At the r²SCAN level, orthorhombic Cd2 Hg2 Mg1 Se5 in Imm2 shows a unit-cell volume of 571.7 Å³, a number of formula units Z of 2 and a volume per atom of 28.59 Å³.

According to GGA-PBEsol, hexagonal Cu1 Hf1 Sn1 in P-62m has a unit-cell volume (Z = 3) of 162.5 Å³.

According to r²SCAN, Li7Nb12O24 in P-1 has a unit-cell volume (Z = 1) of 468.3 Å³.

At the r²SCAN level, trigonal As2 K1 Rb1 Zn2 in P-3m1 shows a unit-cell volume of 163.4 Å³ and a number of formula units Z of 1.

At the r²SCAN level, orthorhombic P2 Pt1 Rb2 in Cmcm shows a unit-cell volume of 580.6 Å³, a number of atoms in the cell of 20 and a volume per atom of 29.03 Å³.

At the revPBE level, cubic SrTiO3 shows a unit-cell volume (5 atoms) of 62.53 Å³.

According to GGA-PBEsol, wurtzite BeO has a unit-cell volume (4 atoms) of 27.56 Å³ and a volume per atom of 6.889 Å³.

According to revTPSS, hexagonal Na2 O2 in P-62m has a unit-cell volume (Z = 3) of 151.0 Å³.

At the r²SCAN level, tetragonal Au1 Ru3 Y4 in P4/mmm shows a unit-cell volume of 162.6 Å³, a number of formula units Z of 1 and a volume per atom of 20.33 Å³.

At the r²SCAN level, hexagonal Co1 Hf1 Ni2 in P63/mmc shows a unit-cell volume (24 atoms) of 302.9 Å³.

At the LDA level, Ti4Rh4Sb3As in P-43m shows a unit-cell volume of 213.1 Å³ and a number of formula units Z of 1.

At the GGA-PBE level, tetragonal Ge1 Mg4 Si1 in P4/mmm shows a unit-cell volume of 132.5 Å³ and a number of formula units Z of 1.

At the r²SCAN+rVV10 level, cubic Bi1 La1 in Fm-3m shows a unit-cell volume (8 atoms) of 290.9 Å³.

According to PET-MAD-S 1.6 (machine-learned potential), tetragonal As2 Ba1 Li2 in I4/mmm has a unit-cell volume of 219.0 Å³ and a number of atoms in the cell of 10.

According to GGA-PBEsol, PbHg3STe3 in R3m has a unit-cell volume (hexagonal axes, Z = 3) of 829.8 Å³.

According to r²SCAN, W15Mo16Rh in F-43m has a unit-cell volume (Z = 4) of 2010 Å³.

According to r²SCAN+rVV10, rhombohedral Bi3 Se4 in R-3m has a unit-cell volume (hexagonal axes) of 610.7 Å³ and a number of formula units Z of 3.

At the GGA-PBEsol level, Cu6ZnO8 in Fm-3m shows a unit-cell volume of 730.6 Å³, a number of formula units Z of 4 and a volume per atom of 12.18 Å³.

At the r²SCAN+U level, monoclinic Fe3 Mn1 O8 Zn2 in C2/m shows a unit-cell volume of 301.3 Å³, a number of atoms in the cell of 28 and a volume per atom of 10.76 Å³.

At the LDA level, CdSn5O6 in Cmm2 shows a unit-cell volume (Z = 2) of 390.8 Å³ and a volume per atom of 16.28 Å³.

At the r²SCAN level, monoclinic Hf1 O5 Sc2 in C2/c shows a unit-cell volume of 394.9 Å³, a number of atoms in the cell of 32 and a volume per atom of 12.34 Å³.

According to PET-OMat-S (machine-learned potential), α-Al has a unit-cell volume (4 atoms) of 65.71 Å³.

According to GGA-PBE, cubic C4 Hf1 Sn3 in P-43m has a unit-cell volume (Z = 1) of 131.1 Å³ and a volume per atom of 16.39 Å³.

At the r²SCAN level, monoclinic As3 Ca2 Fe2 P1 in Pm shows a unit-cell volume of 313.0 Å³ and a number of formula units Z of 2.

According to GGA-PBEsol, AgGePS in R3m has a unit-cell volume (hexagonal axes, 12 atoms) of 252.8 Å³.

According to GFN1-xTB (tight binding), 4H-GeC has a unit-cell volume (Z = 4) of 99.39 Å³ and a volume per atom of 12.42 Å³.

According to r²SCAN, Sc2RuCu in Fm-3m has a unit-cell volume (Z = 4) of 264.5 Å³ and a volume per atom of 16.53 Å³.

At the r²SCAN level, cubic As1 Sb1 in P213 shows a unit-cell volume of 234.9 Å³ and a number of formula units Z of 4.

At the PET-OMAD-S (machine-learned potential) level, monoclinic C3 Pb1 Si3 Sn1 in Pm shows a unit-cell volume (Z = 2) of 244.9 Å³ and a volume per atom of 15.31 Å³.

At the r²SCAN level, AuCd3 in P63cm shows a unit-cell volume of 499.9 Å³ and a number of atoms in the cell of 24.

According to GGA-PBEsol, monoclinic Ge2 Pd3 Pt1 Si2 in Pm has a unit-cell volume (Z = 1) of 122.5 Å³.

At the r²SCAN level, NaRaCoH6 in F-43m shows a unit-cell volume of 468.4 Å³ and a number of atoms in the cell of 36.